Simulation summary

[PET-OMat-S (machine-learned potential)] tetragonal Mn2OSe (#122) (remark: not the ground state; without LO-TO splitting): highest-frequency Γ mode without LO–TO splitting = 412 cm⁻¹
[PBEsol] type-I clathrate Ge15P8Te4: net spin moment = 0.00 Bohr magnetons per atom
[r2SCAN+U] tetragonal InWOF2 (#123): energy separation to the next valence band of the same spin = 0.00 eV
[r2SCAN] trigonal MgMnVO3 (#156): formation energy from the elements = -2.35 eV atom⁻¹
[r2SCAN+rVV10] tetragonal La2RhAgBi4 (#115): width of the hyperbolic frequency range = 0.00 eV, mean ε2 over 800–2500 nm (interband only, no Drude term) = 36
[r2SCAN] ZnO(000-1) contacted by PdTe2: interfacial energy γ = 1.05 J/m2
[r2SCAN] orthorhombic Sc6Co5 (#71): density of electronic states at ε_F = 0.38 per eV per atom
[r2SCAN+rVV10 shifted to the HSE06 gap] hexagonal Cs3In2Br9 (#194): RI (long-wavelength limit) = 1.85, ion-clamped dielectric constant = 3.44, index of refraction at 589 nm = 1.90, zero-frequency electronic birefringence Δn(0) = 0.003, birefringence at 589 nm = 0.005, ν_d = 25
[r2SCAN+rVV10] trigonal Cs3Cd2SnCl9 (#164): V_zz at the Cd nucleus = 0.28 ×10²¹ V/m², asymmetry parameter of the electric field gradient at Cd = 0.00, V_zz at the Sn nucleus = 0.125 ×10²¹ V/m², asymmetry parameter of the electric field gradient at Sn = 0.00
[r2SCAN] trigonal La2MgZn6 (#164): ε_2 at 0.5 eV excluding the intraband (Drude) term = 92, ε_2 at 0.75 eV excluding the intraband (Drude) term = 53, ε_2 at 1 eV excluding the intraband (Drude) term = 41, ε_2 at 1.25 eV excluding the intraband (Drude) term = 34, ε_2 at 1.5 eV excluding the intraband (Drude) term = 29, ε_2 at 2 eV excluding the intraband (Drude) term = 18
[r2SCAN] orthorhombic YTiSi (#62): saturation magnetic polarisation J_s = 0.35 T, Fermi-level spin polarization = -3 %
[r2SCAN+U] tetragonal Mg30NiMnO32 (#123): saturation magnetic polarisation J_s = 0.058 T
[HSE06] rhombohedral Pd7Ag6 (#166), (10-11)-oriented surface, 8.8 Å film: calculated electronic band gap = 0.00 eV
[r2SCAN] orthorhombic calcium indium sulfide (#66): energy above the convex hull = 41 meV per atom, E_coh = 3.88 eV atom⁻¹, crystal density = 3.86 g/cm^3 [observed: CaIn2S4 (spinel, Fd-3m): density 4.1 g/cm³]
[BEEF-vdW] orthorhombic Ba3Sr3Mg3Zn2HgN3 (#47): electronic DOS in a window of about ±0.4 eV centered on the Fermi energy = 0.670 states/eV per atom, mixing enthalpy with respect to Pmmm BaSrMgZnN and Pmmm BaSrMgHgN = -0.955 meV per atom
[r2SCAN+rVV10] monoclinic K3La2USe6 (#12): energy above the convex hull = 1 meV per atom, E_coh = 4.73 eV atom⁻¹, crystal density = 4.88 g/cm^3, formation energy per atom including spin-orbit coupling = -1.930 eV atom⁻¹
[r2SCAN with HSE06 band edges] GaAl3N4 (Pmn21), Si on Al's site, site 2a at 0 0.83 0.5, in the growth that favours it most: ΔH_f (E_F = E_VBM + E_g/2) = -0.24 eV
[r2SCAN+rVV10] cubic HfO2(111)/GeS(100) interface: work of separation W_sep = 0.373 J/m2, minimum atom–atom distance between film and substrate = 2.95 Å, potential step due to the interface dipole = 0.0507 eV
[r2SCAN+rVV10] rhombohedral Ba3Y3MgSe8 (#166): V_zz at the Ba nucleus = -8.34 ×10²¹ V/m², asymmetry parameter of the electric field gradient at Ba = 0.52, magnitude of the Ba quadrupole coupling constant = 47.6 MHz, maximum barium nuclear quadrupole resonance (NQR) frequency = 24.9 MHz, V_zz at the Y nucleus = 2.52 ×10²¹ V/m², asymmetry parameter of the electric field gradient at Y = 0.65
[r2SCAN+rVV10] CsBiBeCl6 (P3): ab-plane effective electron mass = 2.4 m0, m_e*[001] = 2.1 m0
[r2SCAN] Pt2Zn3Al (Fd-3m): B_0 = 141 GPa
[r2SCAN] rock-salt YN (Fm-3m): hole effective mass in the Fröhlich model = 0.53 m0, electron effective mass in the Fröhlich model = 0.26 m0
[r2SCAN+rVV10] beta-TeI (C2/m) (remark: without LO-TO splitting): highest-frequency Γ mode without LO–TO splitting = 168 cm⁻¹
[r2SCAN+U] orthorhombic Na5NiO4 (#61): maximum atomic magnetic moment μ_max = 1.86 μB, saturation magnetic polarisation J_s = 0.00 T, FM stabilisation energy against the most favourable competing order = -4 meV per magnetic atom